Calculated properties

Calculations on triclinic Na$_{3}$Fe$_{2}$O$_{7}$P (P1, triclinic) with DFT (PBE) yield a unit cell volume of 194.6 Å³, a number of atoms in the cell of 13 and a volume per atom of 14.97 Å³.
With DFT (PBE), we obtain for cubic GaRbCs$_{2}$F$_{6}$ (Fm$\bar{3}$m, cubic) a unit cell volume (Z = 4) of 817.3 Å³.
With DFT (LDA), we obtain for BiSeI (P63mc) a unit-cell volume of 195.4 Å³ and a number of atoms in the cell of 6.
With DFT (r2SCAN), we obtain for Ag2MnSnTe4 (I-42m) a cell volume V (16 atoms) of 527.8 Å³ and a volume per atom of 32.99 Å³.
With GFN1-xTB (tight binding), we obtain for α-Ge a volume of the conventional unit cell of 195.5 Å³, a number of atoms in the cell of 8 and a volume per atom of 24.43 Å³.
With MACE-MPA-0 (machine-learned potential), we obtain for rhombohedral Co$_{2}$RhIr (R$\bar{3}$m, rhombohedral) a unit cell volume (hexagonal axes) of 155.7 Å³, a number of atoms in the cell of 12 and a volume per atom of 12.98 Å³.
Calculations on zinc-blende InSb with DFT (PBE) yield a cell volume V (Z = 4) of 288.8 Å³ and a volume per atom of 36.11 Å³.
Calculations on monoclinic Mo$_{10}$K$_{3}$O$_{30}$ (C2/m, monoclinic) with revPBE+D3 yield a unit cell volume of 1242 Å³ and a number of formula units Z of 2.
Calculations on triclinic C$_{30}$H$_{26}$I$_{2}$N$_{6}$Pd (P$\bar{1}$, triclinic) with r2SCAN+rVV10 yield a volume of the conventional unit cell (65 atoms) of 687.7 Å³ and a volume per atom of 10.58 Å³.
With WC, we obtain for ScPdSn (P-62m) a unit cell volume of 171.3 Å³ and a number of formula units Z of 3.
Calculations on orthorhombic Sn$_{2}$CSe$_{6}$ (C222, orthorhombic) with DFT (LDA) yield a unit cell volume of 572.4 Å³ and a number of formula units Z of 2.
With r2SCAN+D3(BJ), we obtain for trigonal Ga$_{3}$InTe$_{3}$S (P3m1, trigonal) a cell volume V (8 atoms) of 235.7 Å³.
With DFT (r2SCAN), we obtain for rhombohedral Bi$_{2}$Al$_{9}$Sb$_{9}$ (R3m, rhombohedral) a unit cell volume (hexagonal axes, 60 atoms) of 1810 Å³ and a volume per atom of 30.17 Å³.
With r2SCAN+U, we obtain for NiFe3O6 (P1) a unit cell volume of 99.20 Å³, a number of atoms in the cell of 10 and a volume per atom of 9.920 Å³.
With DFT (r2SCAN), we obtain for orthorhombic CuRhRuNb (Pmmm, orthorhombic) a unit cell volume of 56.12 Å³ and a number of atoms in the cell of 4.
With DFT (r2SCAN), we obtain for Sc2W3O12 (P213) a cell volume V of 1324 Å³ and a number of formula units Z of 4.